DFT results

According to r2SCAN+U shifted to the HSE06 gap, monoclinic AgNiF6 (P2_1/c, No. 14) has a static refractive index n(0) of 2.45, an electronic contribution to the dielectric constant of 5.98, a 589 nm refractive index of 3.71, an optical birefringence (λ → ∞) of 0.122, an optical anisotropy Δn (589 nm) of 0.416 and a direct absorption onset at α = 1 μm⁻¹ of 2.11 eV.
According to r2SCAN shifted to the HSE06 gap, triclinic SbP4O12 (P-1, No. 2) has a static refractive index n(0) of 1.66, an electronic contribution to the dielectric constant of 2.76, a 589 nm refractive index of 1.69, an optical birefringence (λ → ∞) of 0.052, an optical anisotropy Δn (589 nm) of 0.062 and a νd of 33.
At the r2SCAN+U shifted to the HSE06 gap level, rhombohedral Cs4CaNi3F12 (R-3m, No. 166) shows a static refractive index n(0) of 1.55, an electronic contribution to the dielectric constant of 2.39, a 589 nm refractive index of 1.56, an optical birefringence (λ → ∞) of 0.007, an optical anisotropy Δn (589 nm) of 0.007 and a νd of 80.
At the r2SCAN shifted to the HSE06 gap + spin-orbit coupling level, tetragonal RaU2O7 (I4_1/amd, No. 141) shows a static refractive index n(0) of 2.03, an electronic contribution to the dielectric constant of 4.12, a 589 nm refractive index of 2.08, an optical birefringence (λ → ∞) of 0.249, an optical anisotropy Δn (589 nm) of 0.267 and a νd of 27.
At the r2SCAN shifted to the HSE06 gap level, orthorhombic Sr3Hf2O7 (Ccce, No. 68) shows a static refractive index n(0) of 1.93, an electronic contribution to the dielectric constant of 3.71, a 589 nm refractive index of 1.96, an optical birefringence (λ → ∞) of 0.027, an optical anisotropy Δn (589 nm) of 0.028 and a νd of 42.
According to r2SCAN+U+rVV10 shifted to the HSE06 gap, CsYMnBr6 (P312) has a static refractive index n(0) of 1.74, an electronic contribution to the dielectric constant of 3.01, a 589 nm refractive index of 1.77, an optical birefringence (λ → ∞) of 0.011, an optical anisotropy Δn (589 nm) of 0.013 and a νd of 30.
According to r2SCAN shifted to the HSE06 gap, hexagonal BaGa2O4 (P6_322, No. 182) has a static refractive index n(0) of 1.75, an electronic contribution to the dielectric constant of 3.06, a 589 nm refractive index of 1.77, an optical birefringence (λ → ∞) of 0.023, an optical anisotropy Δn (589 nm) of 0.025 and a νd of 41.
At the r2SCAN+rVV10 shifted to the HSE06 gap level, trigonal CdZn4Te5 (P3m1, No. 156) shows a static refractive index n(0) of 2.71, an electronic contribution to the dielectric constant of 7.33, a 589 nm refractive index of 3.00, an optical birefringence (λ → ∞) of 0.040, an optical anisotropy Δn (589 nm) of 0.067 and a direct absorption onset at α = 1 μm⁻¹ of 2.11 eV.
At the r2SCAN+rVV10 shifted to the HSE06 gap level, C16H17NO3S (P-1) shows a static refractive index n(0) of 1.79, an electronic contribution to the dielectric constant of 3.22, a 589 nm refractive index of 1.86, an optical birefringence (λ → ∞) of 0.352, an optical anisotropy Δn (589 nm) of 0.416 and a νd of 16.
According to r2SCAN+U shifted to the HSE06 gap, monoclinic KCo(HCO2)3 (C2/c, No. 15) has a static refractive index n(0) of 1.60, an electronic contribution to the dielectric constant of 2.55, a 589 nm refractive index of 1.62, an optical birefringence (λ → ∞) of 0.110, an optical anisotropy Δn (589 nm) of 0.119 and a νd of 44.
At the r2SCAN+rVV10 shifted to the HSE06 gap level, Tl6PbBr8 (R-3) shows a static refractive index n(0) of 2.22, an electronic contribution to the dielectric constant of 4.93, a 589 nm refractive index of 2.34, an optical birefringence (λ → ∞) of 0.007, an optical anisotropy Δn (589 nm) of 0.014 and a νd of 13.
At the r2SCAN+rVV10 shifted to the HSE06 gap level, C7H7NO3S (P-1) shows a static refractive index n(0) of 1.86, an electronic contribution to the dielectric constant of 3.46, a 589 nm refractive index of 1.95, an optical birefringence (λ → ∞) of 0.496, an optical anisotropy Δn (589 nm) of 0.642 and a νd of 9.4.
According to r2SCAN+rVV10 shifted to the HSE06 gap, monoclinic Hg3PuTe2F6 (C2/m, No. 12) has a static refractive index n(0) of 2.39, an electronic contribution to the dielectric constant of 5.73, a 589 nm refractive index of 2.56, an optical birefringence (λ → ∞) of 0.149, an optical anisotropy Δn (589 nm) of 0.162 and a direct absorption onset at α = 1 μm⁻¹ of 2.63 eV.
According to r2SCAN+rVV10 shifted to the HSE06 gap, monoclinic K2Li2UTe4 (C2/m, No. 12) has a static refractive index n(0) of 2.35, an electronic contribution to the dielectric constant of 5.54, a 589 nm refractive index of 2.66, an optical birefringence (λ → ∞) of 0.103, an optical anisotropy Δn (589 nm) of 0.215 and a direct absorption onset at α = 1 μm⁻¹ of 2.09 eV.
According to r2SCAN+rVV10 shifted to the HSE06 gap, monoclinic MgSnF4 (C2, No. 5) has a static refractive index n(0) of 1.72, an electronic contribution to the dielectric constant of 2.94, a 589 nm refractive index of 1.76, an optical birefringence (λ → ∞) of 0.139, an optical anisotropy Δn (589 nm) of 0.182 and a νd of 21.
According to r2SCAN shifted to the HSE06 gap, triclinic CsH3P2O6 (P-1, No. 2) has a static refractive index n(0) of 1.57, an electronic contribution to the dielectric constant of 2.46, a 589 nm refractive index of 1.58, an optical birefringence (λ → ∞) of 0.031, an optical anisotropy Δn (589 nm) of 0.031 and a νd of 63.
According to r2SCAN+rVV10 shifted to the HSE06 gap, monoclinic CsRb2TcCl8 (P2/m, No. 10) has a static refractive index n(0) of 2.20, an electronic contribution to the dielectric constant of 4.85, an optical birefringence (λ → ∞) of 1.021, an optical anisotropy Δn (589 nm) of 0.482, a direct absorption onset at α = 1 μm⁻¹ of 1.81 eV and a computed E_onset − Eg of 0.00 eV.
According to r2SCAN shifted to the HSE06 gap, orthorhombic SrCeCuSeS2 (Cmcm, No. 63) has a static refractive index n(0) of 2.28, an electronic contribution to the dielectric constant of 5.20, a 589 nm refractive index of 2.37, an optical birefringence (λ → ∞) of 0.093, an optical anisotropy Δn (589 nm) of 0.118 and a direct absorption onset at α = 1 μm⁻¹ of 2.83 eV.
According to r2SCAN shifted to the HSE06 gap, orthorhombic BaCuV2O7 (Pnma, No. 62) has a static refractive index n(0) of 1.97, an electronic contribution to the dielectric constant of 3.87, a 589 nm refractive index of 2.01, an optical birefringence (λ → ∞) of 0.112, an optical anisotropy Δn (589 nm) of 0.113 and a νd of 32.
According to r2SCAN+rVV10 shifted to the HSE06 gap, orthorhombic RbNa2Bi (Pmmn, No. 59) has a static refractive index n(0) of 3.03, an electronic contribution to the dielectric constant of 9.15, a 589 nm refractive index of 3.48, an optical birefringence (λ → ∞) of 0.236, an optical anisotropy Δn (589 nm) of 0.416 and a direct absorption onset at α = 1 μm⁻¹ of 0.57 eV.
At the r2SCAN+U+rVV10 shifted to the HSE06 gap level, cubic Cs2NaVCl6 (Fm-3m, No. 225) shows a static refractive index n(0) of 1.74, an electronic contribution to the dielectric constant of 3.03, a 589 nm refractive index of 1.77, a νd of 29, a direct absorption onset at α = 1 μm⁻¹ of 3.13 eV and a computed E_onset − Eg of 0.17 eV.
At the r2SCAN+rVV10 shifted to the HSE06 gap level, tetragonal Rb3Ca2Br6F (I4/mmm, No. 139) shows a static refractive index n(0) of 1.65, an electronic contribution to the dielectric constant of 2.72, a 589 nm refractive index of 1.67, an optical birefringence (λ → ∞) of 0.018, an optical anisotropy Δn (589 nm) of 0.020 and a νd of 37.
According to r2SCAN+rVV10 shifted to the HSE06 gap, hexagonal Cs6TiS4 (P6_3mc, No. 186) has a static refractive index n(0) of 2.61, an electronic contribution to the dielectric constant of 6.83, a 589 nm refractive index of 1.85, an optical birefringence (λ → ∞) of 0.349, an optical anisotropy Δn (589 nm) of 0.462 and a direct absorption onset at α = 1 μm⁻¹ of 0.74 eV.
At the r2SCAN+rVV10 shifted to the HSE06 gap level, triclinic C24H32Cl2N8O2Pt (P-1, No. 2) shows a static refractive index n(0) of 1.79, an electronic contribution to the dielectric constant of 3.21, a 589 nm refractive index of 1.85, an optical birefringence (λ → ∞) of 0.265, an optical anisotropy Δn (589 nm) of 0.336 and a νd of 16.